DFT results

r²SCAN+rVV10 gives UBaP2S8 in P42/mbc an other spins edge below the valence band top of 0.66 eV and an other spins edge above the conduction band bottom of 0.88 eV.
r²SCAN+rVV10 gives Nb6YCl18 in R-3 an other spins edge below the valence band top of 1.05 eV and an other spins edge above the conduction band bottom of 0.78 eV.
r²SCAN+U predicts that Ti5Mn3Ca3Sr5O24 in P1 has an other spins edge below the valence band top of 0.03 eV and an other spins edge above the conduction band bottom of 0.01 eV.
r²SCAN+U gives PdMnLi4O6 in C2 an other spins edge below the valence band top of 0.04 eV and an other spins edge above the conduction band bottom of 0.16 eV.
r²SCAN+U predicts that SnCr2ZnO6 in R3 has an other spins edge below the valence band top of 1.02 eV and an other spins edge above the conduction band bottom of 0.13 eV.
r²SCAN+rVV10 gives Ac3CeCs4Se8 in R-3m an other spins edge below the valence band top of 1.46 eV and an other spins edge above the conduction band bottom of 0.12 eV.